Formula  Symmetry  Case  Method  Result
Y2Cu(SO4)2(TeO3)2  P-1  neutral O vacancy, site 2i at 0.14 0.74 0.94, O-rich  r2SCAN  formation energy without structural relaxation 2.99 eV; total moment difference (final − initial) 0.0 μB
Sr4OCl6 (strontium oxychloride)  P63mc, hexagonal  -  r²SCAN and r²SCAN+rVV10  highest polar LO phonon frequency 425 cm^-1